compound & method & remark & result \\
\hline
amorphous Al51Hf49 oxide & r2SCAN+rVV10 & a learned potential made the glass & mean Born effective charge of aluminum 2.94 e; mean Born effective charge of hafnium 4.73 e; mean Born effective charge of oxygen -2.19 e \\
InGaAs (In content 12.5%)/InP, (001) orientation, at the in-plane lattice constant of InP & HSE06 + SOC & - & conduction-band offset (InP minus In$_{0.125}$Ga$_{0.875}$As) 0.192 eV; valence-band offset (In$_{0.125}$Ga$_{0.875}$As minus InP) 0.576 eV; calculated E$_{g}$(In$_{0.125}$Ga$_{0.875}$As) 0.616 eV; calculated E$_{g}$(InP) 1.384 eV \\